At the PET-OMat-S (machine-learned potential) level, SnAu2BaSe3S [No. 1] shows a unit cell volume (8 atoms) of 239.6 Å³ and a volume per atom of 29.95 Å³.

At the r2SCAN+U level, CrV3O8 [P-1] shows a unit cell volume of 273.6 Å³, a number of atoms in the cell of 24 and a volume per atom of 11.40 Å³.

According to PBEsol, PtGe2SSe2 [No. 156] has a unit cell volume of 228.1 Å³, a number of formula units Z of 2 and a volume per atom of 19.01 Å³.

At the PET-OMat-S (machine-learned potential) level, TlNi2S2 [No. 139] shows a unit cell volume (Z = 2) of 186.0 Å³ and a volume per atom of 18.60 Å³.

At the r²SCAN level, Pd4LaBa3 [No. 11] shows a unit cell volume of 471.0 Å³, a number of formula units Z of 2 and a volume per atom of 29.44 Å³.

At the mBEEF level, Pd2PtZr [No. 123] shows a unit cell volume (Z = 1) of 62.95 Å³.

According to r²SCAN, CaCo4 [I4/mmm] has a unit cell volume of 148.7 Å³ and a number of formula units Z of 2.

At the r2SCAN-L level, Z phase (CrTaN) shows a unit cell volume (6 atoms) of 66.66 Å³.